Calculated properties

* PoO<sub>2</sub> (Fm-3m), (001) in-plane biaxial strain of +3%: PBEsol energy relative to the unstrained cell 27.38 meV/atom, mean in-plane stress, positive in tension 10.42 GPa
* Ca2MgRhO6 (R-3), -3.6% biaxial strain in the (0001) plane: PBEsol (remark: not the ground state; doubtful) energy relative to the unstrained cell 27.03 meV/atom, mean in-plane stress, positive in tension -10.59 GPa
* Zn<sub>2</sub>SiO<sub>4</sub> phase III, +1% (010) biaxial strain, out-of-plane dimension fixed: PBEsol energy relative to the unstrained cell 1.433 meV/atom, mean in-plane stress, positive in tension 1.833 GPa
* Mg<sub>2</sub>BrI<sub>3</sub> (Pm), -3% uniaxial strain parallel to [010]: r2SCAN+D3(BJ) energy relative to the unstrained cell 4.790 meV/atom, uniaxial stress, positive in tension -1.618 GPa
* FeCoNi6 (Cmcm), +1% biaxial strain in the (010) plane: MACE-MPA-0 (machine-learned potential) energy relative to the unstrained cell 1.886 meV/atom, mean in-plane stress, positive in tension 2.653 GPa
* Ag<sub>6</sub>AsPO<sub>8</sub> (R3), (10-10) in-plane biaxial strain of -3%: CHGNet 0.3.0 (machine-learned potential) energy relative to the unstrained cell 0.309 meV/atom, mean in-plane stress, positive in tension -0.421 GPa
* FeGa3 (P42/mnm), +1.5% uniaxial strain along [100]: MACE-MPA-0+D3(BJ) (machine-learned potential) energy relative to the unstrained cell 1.445 meV/atom, uniaxial stress, positive in tension 2.047 GPa
* Cs2HfCl4Br2 (C2/m), +3% biaxial strain in the (100) plane: vdW-DF3-opt1 energy relative to the unstrained cell 5.114 meV/atom, mean in-plane stress, positive in tension 0.830 GPa
* Ti<sub>2</sub>RuZn (P4/mmm), +1% uniaxial strain parallel to [001]: PET-OMAD-S (machine-learned potential) energy relative to the unstrained cell 0.596 meV/atom, uniaxial stress, positive in tension 1.310 GPa
* Bi4Se3O4 (Amm2), -1.2% biaxial strain in the (010) plane: r²SCAN energy relative to the unstrained cell 2.136 meV/atom, mean in-plane stress, positive in tension -1.457 GPa
* In<sub>2</sub>Al<sub>3</sub>PAs<sub>4</sub> (Imm2), +3% (001) biaxial strain, out-of-plane dimension fixed: MACE-MPA-0+D3(BJ) (machine-learned potential) energy relative to the unstrained cell 20.83 meV/atom, mean in-plane stress, positive in tension 4.262 GPa
* TiPt<sub>2</sub>S<sub>2</sub>Se<sub>4</sub> (P3m1), (0001) in-plane biaxial strain of -1.5%: r2SCAN+D3(BJ)-ATM energy relative to the unstrained cell 4.773 meV/atom, mean in-plane stress, positive in tension -2.481 GPa